Calculated properties

Compound & Functional & Unrelaxed work of separation W$_{sep}$ [J m⁻²] & Vertical distance between the monolayer and the surface [angstrom] & Contact work function [eV] & Shift of the vacuum level caused by the 2D overlayer [eV] \\
\hline
InSe monolayer/graphite interface & r2SCAN+rVV10 & 0.272 & 3.45 & 4.231 & 0.230 \\